Crystal & Symmetry & System & Method & Result \\
\hline
InScSb2S6 & R3m & +1.5% isotropic strain within the (0001) plane & r2SCAN+rVV10 & total energy per atom referenced to zero strain 4.186 meV per atom; half-trace of the in-plane stress tensor (compression negative) 1.899 GPa \\
InCdPSe & R3m & under uniaxial strain of -3% in the [0001] direction & r²SCAN & total energy per atom referenced to zero strain 6.874 meV per atom; uniaxial tensile stress (negative in compression) -2.582 GPa \\
half-Heusler SnIrNb & - & -0.8% isotropic strain within the (001) plane & r²SCAN & total energy per atom referenced to zero strain 2.412 meV per atom; half-trace of the in-plane stress tensor (compression negative) -2.329 GPa \\
CuYBaSe3 & Cmcm & -1% isotropic strain within the (001) plane & PET-MAD-S 1.6 (machine-learned potential) & total energy per atom referenced to zero strain 1.753 meV per atom; half-trace of the in-plane stress tensor (compression negative) -1.111 GPa \\
ordered Cu3Si0.5Ge0.5 & Pmm2 & under uniaxial strain of -2% in the [100] direction & MACE-MPA-0 (machine-learned potential) & total energy per atom referenced to zero strain 1.899 meV per atom; uniaxial tensile stress (negative in compression) -2.482 GPa \\
Hf2PtS6 & P-3m1 & -2% uniaxial strain along [11-20] & rVV10 & total energy per atom referenced to zero strain 3.827 meV per atom; uniaxial tensile stress (negative in compression) -2.857 GPa \\
Ta2Sr2O7 & Cmc2_1 & under uniaxial strain of +0.75% in the [010] direction & GGA-PBEsol & total energy per atom referenced to zero strain 0.267 meV per atom; uniaxial tensile stress (negative in compression) 1.162 GPa \\
ordered In0.25Ga0.75As & Pmm2 & -1% isotropic strain within the (010) plane & PET-OMAD-S (machine-learned potential) & total energy per atom referenced to zero strain 1.924 meV per atom; half-trace of the in-plane stress tensor (compression negative) -1.270 GPa \\
calcium ferrite-type Al2CaO4 & Pnma & -3% isotropic strain within the (001) plane & rigid-ion Morse (force field) & total energy per atom referenced to zero strain 21.29 meV per atom; half-trace of the in-plane stress tensor (compression negative) -12.69 GPa \\
HfSiO4 & I4_1/amd & under uniaxial strain of -1% in the [110] direction & GGA-PBEsol & total energy per atom referenced to zero strain 0.539 meV per atom; uniaxial tensile stress (negative in compression) -1.595 GPa \\
PdTiGe & Pnma & under uniaxial strain of +0.5% in the [001] direction & GGA-PBEsol & total energy per atom referenced to zero strain 0.258 meV per atom; uniaxial tensile stress (negative in compression) 1.117 GPa \\
Ir3Si & I4/mcm & -3% biaxial strain in (110), no Poisson relaxation & PET-MAD-S 1.6 (machine-learned potential) & total energy per atom referenced to zero strain 56.23 meV per atom; half-trace of the in-plane stress tensor (compression negative) -23.84 GPa \\
GaIn5P5As & P3m1 & +2% isotropic strain within the (11-20) plane & GGA-PBEsol & total energy per atom referenced to zero strain 7.620 meV per atom; half-trace of the in-plane stress tensor (compression negative) 2.375 GPa \\
cubic BAs & F-43m & -0.8% uniaxial strain along [110] & GGA-PBEsol & total energy per atom referenced to zero strain 0.857 meV per atom; uniaxial tensile stress (negative in compression) -2.504 GPa \\
Hf5N4 & I4/m & -2.4% isotropic strain within the (110) plane & CHGNet 0.3.0 (machine-learned potential) & total energy per atom referenced to zero strain 15.13 meV per atom; half-trace of the in-plane stress tensor (compression negative) -7.902 GPa \\
chalcopyrite AgAlS2 & I-42d & -1% biaxial strain in the (100) plane & GGA-PBEsol & total energy per atom referenced to zero strain 0.938 meV per atom; half-trace of the in-plane stress tensor (compression negative) -0.668 GPa \\